DFT results

When Ge1 Hf1 O1 Zn1 (P4/nmm) is calculated with HSE06, the volume is 14.7 A^3/atom.